Calculated properties

YCo2AsN [#63] by r2SCAN → Vzz(As) 2.11 ×10²¹ V/m², asymmetry parameter of the electric field gradient at As 0.16, magnitude of e²qQ/h at the As site 15.9 MHz, highest-frequency As NQR line 7.96 MHz, Vzz(N) 0.79 ×10²¹ V/m², asymmetry parameter of the electric field gradient at N 0.53
PbNiSi2O6 [C2/c] by r2SCAN+U → calculated lowest direct bandgap 3.90 eV, calculated Eg (with SOC) 3.77 eV
C9H14N4NiS4 [P-1] by r2SCAN+rVV10 shifted to the HSE06 gap → static refractive index n(0) 1.94, ε∞ 3.75, index of refraction at 589 nm 2.01, optical anisotropy Δn in the long-wavelength limit 0.470, birefringence at 589 nm 0.552, Vd 16
CdGaAsS [#160], V_As, at the defect's most favorable μ limit by r2SCAN with HSE06 band edges (remark: further charges may be stable) → defect formation energy at mid-gap 2.50 eV
Mg2Cd3Se5 [I-4m2], F on Se's site, site 4f at 0 0.5 0.65, in the growth that favours it most by r2SCAN+rVV10 with HSE06 band edges (remark: further charges may be stable) → formation energy in the +1 charge state with the Fermi level at the valence band maximum -0.01 eV, formation energy in the -1 charge state with the Fermi level at the valence band maximum 3.70 eV
TlF [P4/nmm] by r2SCAN+rVV10 and r2SCAN → dimensionless Fröhlich coupling strength for electrons 2.39, stabilisation energy of the electron polaron 76 meV, m*_pol (electron) 0.61 m₀, Fröhlich coupling constant α for holes 5.86, mean longitudinal optical phonon energy 31 meV
ScNbRh4 [#216] by vdW-DF-cx → atomic volume 16 Å³ per atom
Al4C2SeS [#82], H_i by the study of a defect (r2SCAN, against HSE06's band edges) → formation energy of the defect with the Fermi level at mid-gap, under growth conditions that favour it 0.89 eV
thallium(I) selenide [#164] by r2SCAN+rVV10 → Bader partial charge averaged over Tl sites 0.44 e, Bader partial charge averaged over Se sites -0.87 e
Lu2SiO5 [P21/c], at 300 K by r2SCAN → lattice contribution to the thermal conductivity along a within one grain of size 100 nm 2.0 W/(m K), κL ∥ b (within one 100 nm grain) 3.1 W/(m K), c-axis κph within one 100 nm crystallite 2.8 W/(m K)
Sr3ZnCoO6 [#2] by r2SCAN+U shifted to the HSE06 gap → index of refraction at 589 nm for light polarized 37° from the c-axis 2.18, refractive index at 589 nm in a direction 49° from the a axis 2.20, principal refractive index at 589 nm (42° from b) 2.33
tristrontium tungstate [#167] by r2SCAN → magnetic moment per atom 0.0 μB per atom
Ag3SbS4 [#31] by r2SCAN (remark: signs depend on the cell's orientation) → piezoelectric matrix element e15 (stress-charge form) 0.19 C m⁻², piezoelectric matrix element e24 (stress-charge form) 0.20 C m⁻², piezoelectric matrix element e31 (stress-charge form) 0.20 C m⁻², piezoelectric matrix element e32 (stress-charge form) 0.29 C m⁻², piezoelectric matrix element e33 (stress-charge form) -0.49 C m⁻²
Ba3Co2RuO9 [Cm] by r2SCAN+U → maximum phonon wavenumber 736 cm⁻¹, maximum longitudinal phonon frequency at the Gamma point 731 cm⁻¹, DOS-weighted average phonon frequency ωav 324 cm⁻¹, θD (from mean phonon frequency) 622 K, widest gap in the phonon density of states 13 cm⁻¹, zero-point vibrational energy 60.3 meV/atom
In3Al2GaP5Bi [#8] by PBEsol → E_f -0.2 eV atom⁻¹
Sc3AuN [#221] by r2SCAN → magnetisation μ0M 0.10 T, spin polarization P at the Fermi energy -68 %
Ca2C2I [#2] by r2SCAN → E_f -0.7 eV atom⁻¹
Y0.25La0.75B4 [#127], random solid solution by r2SCAN → atomic volume 11 Å³ per atom
Ti2WSn [#123] by r2SCAN → ρλ along the worst axis 18.1 ×10⁻¹⁶ Ω m²
OsSi [P213] by a learned potential, quasi-harmonic to first order, on a structure that the potential relaxed and DFT didn't → MLIP-predicted CLTE at T = 300 K, averaged over the three axes 4.7 ppm/°C, MLIP-predicted mean CLTE, 300 K to 1000 K 5.2 ppm/°C, mean Grüneisen constant at 300 K using a machine-learned force field 1.24, αV KT (300 K, ML potential) 3.32 MPa/K, a-axis CTE at 300 K (MLIP) 4.7 ppm/°C, linear thermal expansion coefficient along the b axis at 300 K from a machine-learned potential 4.7 ppm/°C
Sr4Ti5Si4O22 [C2/m] by r2SCAN + SOC → SOC-induced valence-band spin splitting 0.00 meV, coefficient α of the SOC-induced valence-band spin splitting 0.00 eV Å, spin splitting of the conduction band 0.00 meV, spin-splitting coefficient α for conduction electrons 0.00 eV Å
YRhH6 [#166] by PBEsol → mh* (harmonic average over directions) 0.223 m₀, isotropic shear modulus μ (Hill approximation) 50.94 GPa, Hill Young's modulus EH 127.1 GPa, elastic constant C11 172.7 GPa, elastic constant C12 47.00 GPa
zinc chloride [#33] by HSE06 → ε∞ 2.90, index of refraction 1.70, Δn 0.019, reflectance in the transparent region below the gap 0.067, electronic dipole polarizability 6.70 Å³ per formula unit; vs lab value: ZnCl2 (α, I-42d): refractive index 1.713 (at 589 nm, higher of two principal indices)
C20H12Br2N2 [#2] by r2SCAN+rVV10 → conduction-band effective mass at 4° from the a axis 9.9 m₀
NaPaBr4 [#12] by r2SCAN+rVV10 → E_f -1.6 eV atom⁻¹
BeZnSn2As4 [#82], Sb_Sn, Wyckoff 2d, x = 0, y = 0.5, z = 0.75 by r2SCAN with HSE06 band edges → free-to-bound emission linewidth at 300 K (hole capture in charge state 0) 0.21 eV
Y2RhPt9 [#123] by r2SCAN → Bader volume averaged over Y sites 12.0 Å3, Bader volume averaged over Rh sites 13.8 Å3, Bader volume averaged over Pt sites 17.8 Å3
YbFeON [#29] by HSE06 → calculated lowest direct bandgap 0.16 eV
In2(TeO3)3 [Pnma] by r2SCAN → conduction-band density-of-states effective mass 6.0 m₀, conduction-band effective DOS at 300 K 3.7e+20 per cm³, energy separation between the two lowest conduction bands 0.00 eV, hole eff. mass 3.4 m₀, hole DOS mass mdh 6.0 m₀, valence band effective density of states Nv at 300 K 3.7e+20 per cm³
GaTi4N3 [P63/mmc] by r2SCAN → atomic volume 11 Å³ per atom
Mn3Co [#63] by r2SCAN → bare plasma frequency ωpl 2.96 eV, rms Fermi velocity ⟨v_F²⟩^(1/2) 3.10 ×10⁵ m/s, ρ·λ 19.4 ×10⁻¹⁶ Ω m², minimum plasma energy ħω_p 2.36 eV, largest principal value of ωp 3.76 eV, resistivity × MFP along the best axis 12.5 ×10⁻¹⁶ Ω m²
TaWCoPb [#139] by r2SCAN (remark: the magnetic order is undecided) → largest atomic magnetic moment 1.31 μ_B, magnetisation μ0M 0.00 T, abs((N_↑ − N_↓)/(N_↑ + N_↓)) at EF 0.00 %, energy of the lowest non-ferromagnetic order relative to the ferromagnetic state -4 meV per magnetic atom